First-principles data

| Formula | Symmetry | Method | Remark | Net moment [μB per formula unit] |
|---|---|---|---|---|
| BiRbS4Zr | Pmc21, No. 26 | r2SCAN+rVV10 | - | 0.00 |
| B4Co2FeNi | Amm2, No. 38 | DFT (r2SCAN) | another spin order may be lower | 0.72 |
| F3RbSc | R-3m, No. 166 | DFT (r2SCAN) | the magnetic order is undecided | 0.00 |
| CdN2Si | Pna21, No. 33 | r2SCANh | - | 0.00 |
| Si5Sn29 | F-43m, No. 216 | DFT (r2SCAN) | - | 0.00 |
| Fe2B (diiron boride) | I4/mcm, No. 140 | DFT (PBEsol) | - | 3.28 |
| HfI6V | C2/m, No. 12 | rVV10 | - | 0.00 |
| Cr4Pd | I4/m | r2SCAN+rVV10 | - | 0.00 |